{"compound": "monoclinic La4AsN2Te2", "space_group": "No. 12", "method": "r2SCAN+rVV10", "E_hull [meV per atom]": 78, "cohesive energy E_c [eV/atom]": 5.58, "ρ_calc [g cm⁻³]": 6.17, "formation enthalpy with spin-orbit coupling [eV/atom]": -1.739}
{"compound": "orthorhombic Ag5PSe4Br2", "space_group": "No. 38", "method": "r2SCAN+rVV10", "E_hull [meV per atom]": 0.0, "cohesive energy E_c [eV/atom]": 3.01, "ρ_calc [g cm⁻³]": 6.03}
{"compound": "monoclinic SrMgF4", "space_group": "No. 14", "expt.": "SrMgF4 (Cmcm): density 3.9 g/cm³ (X-ray density, X-ray powder diffraction)", "method": "r²SCAN", "E_hull [meV per atom]": 75, "cohesive energy E_c [eV/atom]": 5.13, "ρ_calc [g cm⁻³]": 3.88}
{"compound": "rhombohedral Ca2MnNpO6", "space_group": "No. 148", "method": "r2SCAN+U", "E_hull [meV per atom]": 53, "ρ_calc [g cm⁻³]": 5.86, "formation enthalpy with spin-orbit coupling [eV/atom]": -3.117}
{"compound": "triclinic NaB3S5", "space_group": "No. 1", "method": "r²SCAN", "E_hull [meV per atom]": 28, "cohesive energy E_c [eV/atom]": 4.50, "ρ_calc [g cm⁻³]": 2.06}
{"compound": "monoclinic Sr2NpPuO6", "space_group": "No. 14", "method": "r²SCAN", "E_hull [meV per atom]": 9, "cohesive energy E_c [eV/atom]": 6.21, "ρ_calc [g cm⁻³]": 7.92, "formation enthalpy with spin-orbit coupling [eV/atom]": -3.404}
{"compound": "NaSr3Y(PO4)3F", "space_group": "P-3", "method": "r²SCAN", "E_hull [meV per atom]": 0.0, "cohesive energy E_c [eV/atom]": 5.85, "ρ_calc [g cm⁻³]": 4.03}
{"compound": "zircon-type LuPO4", "space_group": "No. 141", "expt.": "density 6.5 g/cm³ (single crystal, Ce-activated)", "method": "r²SCAN", "E_hull [meV per atom]": 0.0, "cohesive energy E_c [eV/atom]": 6.44, "ρ_calc [g cm⁻³]": 6.52}